DFT results

BiRuTe [P2$_{1}$/c] | HSE06 + SOC | thermoelectric power of the undoped crystal at 600 K with density-of-states scattering: 102 μV/K | thermoelectric power of the undoped crystal at 900 K with density-of-states scattering: 114 μV/K